We ran r2SCAN+rVV10 shifted to the HSE06 gap on Cs$_{4}$Zr$_{6}$BBr$_{17}$ [No. 113] and found that its refractive index in the long-wavelength limit is 2.23, its electronic part of the relative permittivity (ε$_{el}$) is 4.97, its optical constant n at 589 nm is 2.39, its zero-frequency electronic birefringence Δn(0) is 0.000, its birefringence at 589 nm is 0.011 and its photon energy hν at the 1 per micron onset of direct absorption is 1.69 eV. We ran r2SCAN+rVV10 shifted to the HSE06 gap on C$_{10}$H$_{12}$O$_{4}$ [No. 4] and found that its refractive index in the long-wavelength limit is 1.60, its electronic part of the relative permittivity (ε$_{el}$) is 2.56, its optical constant n at 589 nm is 1.61, its zero-frequency electronic birefringence Δn(0) is 0.083, its birefringence at 589 nm is 0.087 and its Abbe no. is 67. We ran r2SCAN shifted to the HSE06 gap on Eu$_{2}$GeO$_{4}$(CO$_{3}$) [No. 2] and found that its refractive index in the long-wavelength limit is 1.93, its electronic part of the relative permittivity (ε$_{el}$) is 3.72, its optical constant n at 589 nm is 2.05, its zero-frequency electronic birefringence Δn(0) is 0.110, its birefringence at 589 nm is 0.148 and its Abbe no. is 5.7. We ran r2SCAN shifted to the HSE06 gap + spin-orbit coupling on LiCaUN$_{3}$ [No. 11] and found that its refractive index in the long-wavelength limit is 2.46, its electronic part of the relative permittivity (ε$_{el}$) is 6.07, its optical constant n at 589 nm is 2.66, its zero-frequency electronic birefringence Δn(0) is 0.377, its birefringence at 589 nm is 0.506 and its photon energy hν at the 1 per micron onset of direct absorption is 2.40 eV. We ran r2SCAN shifted to the HSE06 gap + spin-orbit coupling on Na4PoSe [P4/mmm] and found that its refractive index in the long-wavelength limit is 2.10, its electronic part of the relative permittivity (ε$_{el}$) is 4.41, its optical constant n at 589 nm is 2.31, its zero-frequency electronic birefringence Δn(0) is 0.022, its birefringence at 589 nm is 0.112 and its photon energy hν at the 1 per micron onset of direct absorption is 1.76 eV. We ran r2SCAN+rVV10 shifted to the HSE06 gap on CsAuSe2 [Cmcm] and found that its refractive index in the long-wavelength limit is 2.29, its electronic part of the relative permittivity (ε$_{el}$) is 5.25, its optical constant n at 589 nm is 2.65, its zero-frequency electronic birefringence Δn(0) is 0.928, its birefringence at 589 nm is 1.509 and its photon energy hν at the 1 per micron onset of direct absorption is 2.28 eV. When BaPt$_{2}$S$_{3}$ [No. 92] is calculated with r2SCAN shifted to the HSE06 gap, the refractive index in the long-wavelength limit is 2.85, the electronic part of the relative permittivity (ε$_{el}$) is 8.14, the optical constant n at 589 nm is 3.19, the zero-frequency electronic birefringence Δn(0) is 0.053, the birefringence at 589 nm is 0.070 and the photon energy hν at the 1 per micron onset of direct absorption is 2.49 eV. When LiFe$_{2}$I$_{2}$Br$_{6}$ [No. 2] is calculated with r2SCAN+U+rVV10 shifted to the HSE06 gap, the refractive index in the long-wavelength limit is 2.13, the electronic part of the relative permittivity (ε$_{el}$) is 4.53, the optical constant n at 589 nm is 2.44, the zero-frequency electronic birefringence Δn(0) is 0.317, the birefringence at 589 nm is 0.628 and the photon energy hν at the 1 per micron onset of direct absorption is 1.49 eV. We ran r2SCAN+rVV10 shifted to the HSE06 gap on FrBiCdCl$_{6}$ [No. 149] and found that its refractive index in the long-wavelength limit is 1.78, its electronic part of the relative permittivity (ε$_{el}$) is 3.18, its optical constant n at 589 nm is 1.83, its zero-frequency electronic birefringence Δn(0) is 0.013, its birefringence at 589 nm is 0.016 and its Abbe no. is 24. When Cs$_{2}$Th(SH)$_{2}$S$_{2}$ [No. 2] is calculated with r2SCAN+rVV10 shifted to the HSE06 gap, the refractive index in the long-wavelength limit is 2.00, the electronic part of the relative permittivity (ε$_{el}$) is 3.98, the optical constant n at 589 nm is 2.07, the zero-frequency electronic birefringence Δn(0) is 0.135, the birefringence at 589 nm is 0.164 and the Abbe no. is 18. When KNaPtP$_{2}$ [No. 63] is calculated with r2SCAN shifted to the HSE06 gap, the refractive index in the long-wavelength limit is 3.18, the electronic part of the relative permittivity (ε$_{el}$) is 10.1, the optical constant n at 589 nm is 3.76, the zero-frequency electronic birefringence Δn(0) is 1.236, the birefringence at 589 nm is 1.207 and the photon energy hν at the 1 per micron onset of direct absorption is 1.08 eV. When C$_{18}$H$_{8}$Ag$_{3}$N$_{3}$O$_{3}$ [No. 15] is calculated with r2SCAN+rVV10 shifted to the HSE06 gap, the refractive index in the long-wavelength limit is 1.98, the electronic part of the relative permittivity (ε$_{el}$) is 3.93, the optical constant n at 589 nm is 2.10, the zero-frequency electronic birefringence Δn(0) is 0.513, the birefringence at 589 nm is 0.623 and the Abbe no. is 9.9.